DFT results

Ag2 Mg4 Y1 (Cmmm) / r²SCAN / mean atomic volume 22.2 Å3/atom
Y5Sn3/GaSb(001) interface / r²SCAN / specific interfacial energy -0.56 J m⁻²
corundum-type Mg4Ta2O9 (P-3c1), at 300 K / r²SCAN / frequency ω at which the normalized cumulative κL reaches 50% 69 cm^-1 / frequency ω at which the normalized cumulative κL reaches 90% 126 cm^-1
Ag2 Ge1 Hg1 S1 Se3 (P1) / r2SCANh, of the electrons alone, at long wavelengths / birefringence Δn 0.117 / refr. index 2.786